Computed values

amorphous ZrO<sub>2</sub> covered by Pt<sub>3</sub>Be by r2SCAN meta-GGA (remark: a learned potential made the glass) → work function of the parted electrode 4.994 eV, unrelaxed work of separation 2.049 J/m²
amorphous HfSiO<sub>4</sub> covered by Ru<sub>3</sub>Zr by r2SCAN meta-GGA (remark: a learned potential made the glass) → work function of the parted electrode 3.719 eV, unrelaxed work of separation 1.909 J/m²
amorphous ZrO<sub>2</sub> covered by Ru<sub>3</sub>Ir by r2SCAN meta-GGA (remark: a learned potential made the glass) → work function of the parted electrode 4.556 eV, unrelaxed work of separation 2.102 J/m²
amorphous ZrO<sub>2</sub> covered by crystalline NbC, interfacial oxygen 2 nm⁻² by r2SCAN meta-GGA (remark: a learned potential made the glass) → work function of the parted electrode 5.486 eV, unrelaxed work of separation 3.772 J/m²
amorphous HfO<sub>2</sub> covered by crystalline Mo<sub>3</sub>TiC<sub>4</sub> by r2SCAN meta-GGA (remark: a learned potential made the glass) → work function of the parted electrode 3.996 eV, unrelaxed work of separation 1.312 J/m²
amorphous Al<sub>2</sub>O<sub>3</sub> covered by largely disordered BeSr, interfacial oxygen 7 nm⁻² by r2SCAN meta-GGA (remark: a learned potential made the glass) → work function of the parted electrode 2.868 eV
amorphous Al<sub>2</sub>O<sub>3</sub> covered by PtSi by r2SCAN meta-GGA (remark: a learned potential made the glass) → work function of the parted electrode 4.87 eV, unrelaxed work of separation 1.49 J/m²
amorphous Al<sub>2</sub>O<sub>3</sub> covered by Sn<sub>3</sub>W by r2SCAN meta-GGA (remark: a learned potential made the glass) → work function of the parted electrode 4.261 eV, unrelaxed work of separation 0.370 J/m²
amorphous HfSiO<sub>4</sub> covered by AgNb by r2SCAN meta-GGA (remark: a learned potential made the glass) → work function of the parted electrode 3.92 eV, unrelaxed work of separation 0.351 J/m²
largely disordered Zr3Cu on amorphous ZrO2 with 2 O/nm² between them by r2SCAN meta-GGA (remark: a learned potential made the glass) → work function of the parted electrode 3.658 eV, unrelaxed work of separation 4.319 J/m²